crystal & symmetry & system & experiment & functional & result \\
\hline
lutetium oxide bromide & - & 2D slab & - & HSE06+D3 & length of lattice vector a 3.752 Å; average nearest-neighbor distance ⟨d$_{NN}$⟩ 2.452 Å; thickness excluding van der Waals radii 6.600 Å \\
In$_2$Ga$_2$AlN$_5$ & Cm & - & - & r2SCAN & length of lattice vector a 10.91 Å; unit cell dimension b 3.288 Å; cell parameter along the c axis 8.115 Å \\
A15 Cr$_3$Ga & Pm-3n & - & a = 4.64 Å (Cr3Si type) & r2SCAN & length of lattice vector a 4.867 Å \\
Ca$_2$LaInSi & I4mm & - & - & r2SCAN & length of lattice vector a 4.671 Å; cell parameter along the c axis 13.61 Å; calculated density 4.048 g cm⁻³; average nearest-neighbor distance ⟨d$_{NN}$⟩ 2.959 Å; shortest In–X distance (X in the first shell) 2.609 Å; distance from In to its farthest first-shell neighbor 2.609 Å \\